Formula  Symmetry  Case  Theory  Remark  Result
K3Ba3IrO8  R-3m  -  DFT-r2SCAN  -  Ir–O nearest-neighbor distance 1.93 Å; Ba–O nearest-neighbor distance 2.55 Å; K–O nearest-neighbor distance 2.77 Å
M-YTaO4  C2/c  Zr on Y's site  r²SCAN with HSE06 band edges  -  number of singly occupied orbitals in the +1 charge state 0.00; number of singly occupied orbitals in the 0 charge state 1; number of singly occupied orbitals in the -1 charge state 0.00
rhombohedral lanthanum aluminium oxide  R-3c  Mg–H defect pair (Mg_Al–H_i)  PBE0  a level of Mg_Al–H_i may be missing  binding energy of the complex (Mg_Al^• + H_i^• → (Mg_Al-H_i)^••, positive if bound) 0.18 eV; binding energy of the complex (Mg_Al^× + H_i^• → (Mg_Al-H_i)^•, positive if bound) 0.31 eV; binding energy of the complex (Mg_Al′ + H_i^• → (Mg_Al-H_i)^×, positive if bound) 0.40 eV; binding energy of the complex (Mg_Al′ + H_i′ → (Mg_Al-H_i)′′, positive if bound) 0.09 eV
ZnGaAsS  R3m  Co on Zn's site  r²SCAN with HSE06 band edges  further charges may be stable  ZPL (h⁺ capture at q = -1) 1.18 eV; E_rel (h⁺ capture at q = -1) 0.19 eV; mean phonon energy ħω for hole capture at q = -1 21 meV; lower limit on the Huang–Rhys factor for hole capture by a center of charge -1 8.8; classical hole capture barrier from the configuration coordinate diagram (initial charge -1) 1.30 eV; PL peak position for radiative hole capture by the -1 charge state 0.99 eV
ScMo2O7F  P2/c  -  DFT-r2SCAN  -  second-order elastic constant C46 -0.6 GPa
Zr2Sb  P4/nmm  -  HSEsol  -  theoretical bandgap energy 0.00 eV
Ca2Te3O8  P-1  -  DFT-r2SCAN  -  electron effective mass m_e* at 10° to [101] 0.85 m0; electron effective mass m_e* at 17° to [10−1] 3.6 m0; effective mass of electrons (5° from the normal to the a–c plane) 10 m0
C16H22N2  P-1  -  r²SCAN+rVV10  -  theoretical E_g (direct) 3.52 eV